Q: What does DD-RSH-CAM give for substitutional Nb on the Hf site in monoclinic lithium hafnate (Li2HfO3) (C2/c, No. 15)?
A: The trap level Et − Ev (1+/0) is 4.90 eV, the trap depth Ec − Et (1+/0) is 2.78 eV, the trap level Et − Ev (0/1−) is 5.69 eV, the trap depth Ec − Et (0/1−) is 1.98 eV, the trap level Et − Ev (1−/2−) is 6.38 eV and the trap depth Ec − Et (1−/2−) is 1.30 eV.

Task: estimate the DD-RSH-CAM result for a N monovacancy in hexagonal magnesium boron nitride (crystallographic site 2c: x/a = 1/3, y/b = 2/3, z/c = 0.25) (remark: further charges may be stable).
Answer: trap level Et − Ev (2+/1+) 1.03 eV, trap depth Ec − Et (2+/1+) 2.51 eV, trap level Et − Ev (1+/0) 3.47 eV and trap depth Ec − Et (1+/0) 0.07 eV

Task: estimate the r2SCAN with HSE06 band edges result for Dy vacancy in DyMoO4Cl (C2/m) (remark: 4f levels left out).
Answer: trap level Et − Ev (1+/1−) 0.59 eV, trap depth Ec − Et (1+/1−) 3.21 eV, trap level Et − Ev (1−/2−) 1.88 eV, trap depth Ec − Et (1−/2−) 1.93 eV, trap level Et − Ev (2−/3−) 2.28 eV and trap depth Ec − Et (2−/3−) 1.53 eV

Q: What does HSE06 hybrid DFT give for substitutional F on the O site in monoclinic iodyl disulfate (S2I2O11) (P2_1/c, No. 14) (4e (0.08, 0.67, 0.68))?
A: The trap level Et − Ev (1+/1−) is 2.74 eV and the trap depth Ec − Et (1+/1−) is 1.59 eV.

Q: What does HSE06 hybrid DFT give for Si on Ga's site in BaInGaF6 (P3m1)?
A: The trap level Et − Ev (1+/0) is 3.98 eV, the trap depth Ec − Et (1+/0) is 0.84 eV, the trap level Et − Ev (0/1−) is 4.02 eV and the trap depth Ec − Et (0/1−) is 0.79 eV.

Task: estimate the r2SCAN meta-GGA result for substitutional Sc on the Si site adjacent to O at an interstitial site in 4H-silicon carbide (P6_3mc, No. 186).
Answer: trap level Et − Ev (1+/0) 0.04 eV, trap level Et − Ev (0/1−) 0.82 eV and trap level Et − Ev (1−/3−) 2.40 eV

Task: estimate the HSE06 hybrid DFT result for substitutional Mg on the Hf site adjacent to substitutional Si on the Hf site in ferroelectric orthorhombic hafnium oxide.
Answer: trap level Et − Ev (2−/3−) 5.14 eV and trap depth Ec − Et (2−/3−) 0.94 eV

Q: What does HSE06 hybrid DFT give for interstitial Al in tetragonal Al2CaTe4 (P4/nbm, No. 125) (remark: further charges may be stable)?
A: The trap level Et − Ev (2+/1+) is 0.15 eV, the trap depth Ec − Et (2+/1+) is 1.82 eV, the trap level Et − Ev (1+/0) is 1.95 eV and the trap depth Ec − Et (1+/0) is 0.03 eV.